Computed values

At the r2SCAN level, MnPtGa4 (P42/mmc) shows a unit-cell volume of 203.9 Å³ and a number of atoms in the cell of 12. According to PBEsol+D3(BJ), Si4C3Ge (No. 215) has a unit-cell volume of 99.51 Å³ and a number of atoms in the cell of 8. At the r2SCAN level, BaRuSn4 (No. 140) shows a unit-cell volume (24 atoms) of 687.4 Å³ and a volume per atom of 28.64 Å³. According to r2SCAN+rVV10, Ti5MoAl2C4 (No. 164) has a unit-cell volume of 150.8 Å³ and a number of formula units Z of 1.